Calculated properties

tetragonal NiGeF₇ (I4/m, No. 87) by r²SCAN+U+rVV10 -> cell volume 817.9 Å³, number of atoms in the cell 72
hexagonal BiSeI (P6₃mc, No. 186) by HSE06+D3(BJ) -> cell volume (Z = 2) 195.1 Å³